{"formula": "LaGeTe3", "sg": "P-31m", "case": "on the lattice of LaSiTe3", "xc": "r²SCAN+D3(BJ)", "mean distance to the nearest neighbour [Å]": 2.692, "mean distance from the Ge site to its 4 nearest neighbours [Å]": 2.553}
{"formula": "La3Pt3Bi4", "sg": "No. 220", "case": "(110) face, terminated by half a plane of Bi over LaPt", "xc": "r²SCAN+rVV10", "surface energy [J/m2]": 0.97}
{"formula": "SrMg2Ga2N4", "sg": "Cm", "xc": "DFT-r2SCAN", "elastic constant (C44) [GPa]": 68.5, "elastic constant (C55) [GPa]": 95.4, "elastic constant (C66) [GPa]": 71.2, "elastic constant (C15) [GPa]": -6.4, "elastic constant (C25) [GPa]": -0.1, "elastic constant (C35) [GPa]": 1.9}
{"formula": "KFe2S2", "sg": "No. 139", "xc": "r²SCAN shifted to the HSE06 gap", "calculated onset above band gap [eV]": 0.07, "onset of direct absorption at 10 per μm [eV]": 1.84, "efficiency of an ideal solar cell 0.5 μm thick by direct absorption [%]": 29.2}
{"formula": "Ta2WVC4", "sg": "No. 38", "xc": "DFT-PBEsol", "volume [Å³/atom]": 10.5}
{"formula": "Pb3Ge7", "sg": "R3m", "xc": "r²SCAN+rVV10", "density of states within about 0.2 eV of the Fermi level [states/eV per atom]": 0.257}
{"formula": "MgPd2As", "sg": "No. 63", "case": "(100) face, 8.3 Å thick", "xc": "DFT-PBEsol", "density of states within about 0.2 eV of the Fermi level [states/eV per atom]": 0.457}
{"formula": "SrCa2O3", "sg": "P-3m1", "case": "Ca vacancy, in the growth that favours it most", "xc": "r²SCAN with HSE06 band edges", "formation energy with Fermi level at valence band top (charge +1) [eV]": 3.89, "formation energy with Fermi level at valence band top (charge -1) [eV]": 4.38, "formation energy with Fermi level at valence band top (charge -2) [eV]": 5.83}
{"formula": "FeCoPdPt", "sg": "No. 119", "xc": "DFT-r2SCAN", "permittivity at 633 nm (ε1)": -6.6, "permittivity at 633 nm (ε2)": 33}
{"formula": "WMoTe4", "sg": "No. 35", "xc": "r²SCAN+rVV10", "calculated band gap [eV]": 1.04}
{"formula": "Rb3TaF8", "sg": "P63mc", "xc": "DFT-r2SCAN", "formation energy [eV/atom]": -3.38}
{"formula": "Zr4In2CN", "sg": "No. 164", "xc": "DFT-r2SCAN", "resistivity times mean free path along worst axis [×10⁻¹⁶ Ω m²]": 49.0}